Calculated properties

crystal, symmetry, method, logarithmic volume derivative of the magnetic moment, K [GPa]
NbTa2Ti, F-43m, r²SCAN, 5.21, 161